We ran r2SCAN with HSE06 band edges on a terbium-on-strontium substitution in PbFCl-type strontium chlorofluoride (remark: further charges may be stable) and found that its N_unpaired (excluding 4f, q = +1) is 0.00 and its N_unpaired (excluding 4f, q = 0) is 1.